Compound & Space group & Theory & Remark & Result \\
\hline
InNiGaF6 & P312 & DFT-PBEsol & - & net moment 2.00 μB/formula unit \\
orthorhombic UCoSi$_{2}$ & No. 63 & DFT-r2SCAN & - & total spin moment per formula unit 0.00 μB \\
LuZnGaO4 & P4122 & DFT-HSE06 & - & magnetic moment 0.00 μB per formula unit \\
RaIn2O4 & Fd-3m & DFT-r2SCAN & - & total spin moment 0.00 μB per formula unit \\
tetragonal Y$_{5}$Co$_{2}$Al & No. 140 & DFT-r2SCAN & - & M$_{tot}$ per f.u. 0.00 Bohr magnetons \\
tetragonal CoNiCu & No. 107 & DFT-PBE & another spin order may be lower & net moment per formula unit 2.22 μB \\
tetragonal MgCd$_{2}$MnTe$_{4}$ & No. 82 & DFT-r2SCAN & - & magnetic moment 0.00 μB/formula unit \\
Sr2CaHg2 & I4/mmm & DFT-PBEsol & - & magnetic moment 0.00 μB per formula unit \\
tetragonal MgCo$_{2}$P$_{2}$ & No. 139 & r2SCAN+rVV10 & the magnetic order is undecided & magnetic moment 0.00 μB per formula unit \\
trigonal TlCdCrCl$_{6}$ & No. 149 & r2SCAN+rVV10 & another spin order may be lower & magnetic moment 3.00 μB/formula unit \\
monoclinic La$_{2}$OSe$_{2}$ & No. 14 & r2SCAN+rVV10 & - & net magnetic moment 0.00 μB/formula unit \\
monoclinic Ti$_{2}$NbMoSe$_{8}$ & No. 8 & MS1 & another spin order may be lower & net magnetic moment 1.07 μB per formula unit \\
triclinic Y$_{2}$FeS$_{5}$ & No. 1 & r2SCAN+rVV10 & - & magnetic moment 0.01 μB/formula unit \\
Ba2HfReN5 & I4/mmm & DFT-r2SCAN & - & total spin moment 0.00 μB/formula unit \\
tetragonal Hf$_{2}$MnCo & No. 139 & DFT-r2SCAN & - & magnetic moment 0.38 μB/formula unit \\
PdFe & Pm-3m & DFT-PBEsol & not the ground state & magnetic moment 3.38 μB per formula unit \\
trigonal Cd$_{3}$Mn$_{3}$Se$_{4}$Te$_{2}$ & No. 156 & DFT (LDA) & not the ground state & magnetic moment per formula unit 14.79 μB \\
rhombohedral CuPdAl$_{2}$O$_{4}$ & No. 166 & DFT-r2SCAN & - & magnetic moment per formula unit 0.00 μB \\
monoclinic Li$_{2}$Mn$_{3}$B$_{2}$O$_{7}$ & No. 9 & DFT-r2SCAN & - & net moment 0.00 μB/formula unit \\
orthorhombic Pd$_{3}$Ge & No. 62 & DFT-r2SCAN & - & magnetic moment per formula unit 0.00 μB \\
rhombohedral K$_{2}$Ge$_{2}$O$_{3}$ & No. 166 & r2SCAN+rVV10 & - & total spin moment 0.00 μB per formula unit \\
Gd2Co2Si3Ge3 & C2 & HISS & another spin order may be lower & magnetic moment per formula unit 13.93 μB \\
tetragonal La$_{2}$Mn$_{2}$ThP$_{2}$O$_{4}$ & No. 139 & DFT-HSE06 & - & net moment 0.00 μB/formula unit \\
MgRh6Si3Sb & P-6m2 & DFT-r2SCAN & - & total magnetic moment 0.00 μB per formula unit \\